Computed values

GGA-PBEsol gives Ca₂VO₃ (Immm) a cell volume of 142.1 Å³ and a number of atoms in the cell of 12. r²SCAN predicts that Be₂Al₂O₅ (C222₁) has a unit-cell volume of 286.2 Å³ and a number of formula units Z of 4. r²SCAN gives CrPd₄Au (Pmmm) a unit-cell volume of 91.64 Å³ and a number of atoms in the cell of 6. r²SCAN predicts that BaCaAl₄ (P3̄m1) has a conventional cell volume of 283.0 Å³ and a number of atoms in the cell of 12. LAK gives SnGeO₄ (F4̄3m) a cell volume of 596.6 Å³ and a number of formula units Z of 4. LDA gives CaLaAgGa (F4̄3m) a conventional cell volume (Z = 4) of 385.8 Å³ and a volume per atom of 24.11 Å³. r2SCAN+rVV10 gives KHf₄Cu₂Si₄P₂Se₂F (I4/mmm) a volume of the unit cell (32 atoms) of 566.7 Å³. MACE-MPA-0 (machine-learned potential) gives KScZr₂O₆ (I4̄2m) a volume of the conventional unit cell of 267.0 Å³, a number of atoms in the cell of 20 and a volume per atom of 13.35 Å³. HSE06 predicts that CaAg₂Sn₂ (Fmmm) has a volume of the unit cell of 494.7 Å³ and a number of formula units Z of 4. PET-OMat-S (machine-learned potential) gives Fe₃CoNi₄ (P4/mmm) a cell volume (8 atoms) of 88.82 Å³ and a volume per atom of 11.10 Å³. MACE-MPA-0 (machine-learned potential) predicts that Ge₄Si₅C₃ (P3m1) has a volume of the unit cell of 190.5 Å³, a number of atoms in the cell of 12 and a volume per atom of 15.88 Å³. r²SCAN gives BiNb₉O₂₅ (I4̄) a conventional cell volume (70 atoms) of 966.7 Å³. GGA-PBE predicts that Pb2AsNbO6 (Amm2) has a unit cell volume (20 atoms) of 325.4 Å³ and a volume per atom of 16.27 Å³. r²SCAN gives Sr₂Rh₅Si₄ (Fmmm) a unit cell volume (44 atoms) of 784.5 Å³. HSE06 gives CaPb₄Se₅ (I4/m) a cell volume (20 atoms) of 577.4 Å³. r²SCAN gives CaRuSb₂Te₆ (Pm) a cell volume V of 673.2 Å³, a number of formula units Z of 2 and a volume per atom of 33.66 Å³. r²SCAN gives Be₂ScF₇ (Immm) a unit cell volume of 765.6 Å³, a number of formula units Z of 4 and a volume per atom of 19.14 Å³. r²SCAN predicts that NbW₄Mo (C2/m) has a volume of the unit cell of 193.7 Å³ and a number of formula units Z of 2. GGA-PBEsol predicts that MgRhIrH₆ (I4mm) has a conventional cell volume (18 atoms) of 155.3 Å³. HSE06 predicts that Ca3Al3Si2TaO14 (P321) has a unit cell volume of 274.5 Å³, a number of formula units Z of 1 and a volume per atom of 11.94 Å³. r²SCAN predicts that Ti₂Co₂Rh₂ZnAl (P4̄m2) has a volume of the unit cell of 105.4 Å³, a number of formula units Z of 1 and a volume per atom of 13.18 Å³. GGA-PBE predicts that MgCN₂ (I4̄2d) has a unit cell volume of 124.5 Å³ and a number of formula units Z of 4. r2SCAN+U gives MnGeBO₅ (Pnma) a volume of the conventional unit cell of 329.6 Å³ and a number of formula units Z of 4. r2SCAN+rVV10 gives IrTeCl (P63mc) a cell volume V (6 atoms) of 142.8 Å³. r2SCAN+rVV10 predicts that Rb₂NaCa₄CuI₁₂ (C2/m) has a unit cell volume of 3347 Å³ and a number of formula units Z of 4. HSE06 gives HfTiO₄ (P2₁2₁2₁) a volume of the unit cell of 283.7 Å³, a number of atoms in the cell of 24 and a volume per atom of 11.82 Å³. HSE06 predicts that Ti₃Ga (Pmmn) has a cell volume of 129.5 Å³ and a number of atoms in the cell of 8. r²SCAN predicts that Ga₄NAs₃ (Amm2) has a unit cell volume (Z = 2) of 313.8 Å³. CHGNet 0.3.0 (machine-learned potential) predicts that fcc Nb has a unit cell volume of 75.72 Å³ and a number of atoms in the cell of 4. LDA predicts that HfS (F-43m) has a volume of the conventional unit cell (Z = 4) of 173.4 Å³. r2SCAN+U gives Ba₂MoO₄ (Immm) a cell volume (Z = 2) of 221.3 Å³. r2SCAN+U predicts that BaVO₃ (P4mm) has a volume of the conventional unit cell (5 atoms) of 63.65 Å³.